First-principles data

orthorhombic ordered Mo₀.₅W₀.₅Ge₂ (No. 65) by vdW-DF3-opt1 -> unit cell volume 180.3 Å³, number of atoms in the cell 12, volume per atom 15.03 Å³
orthorhombic InSbO₄ (No. 63) by r²SCAN -> unit cell volume (24 atoms) 347.7 Å³
rhombohedral Zn₂SnSiO₆ (No. 146) by rigid-ion Morse (force field) -> unit cell volume (hexagonal axes, 30 atoms) 303.8 Å³
hexagonal Ti₃Pt₂CoAl₃ (No. 189) by PBEsol -> unit cell volume (Z = 1) 133.4 Å³, volume per atom 14.83 Å³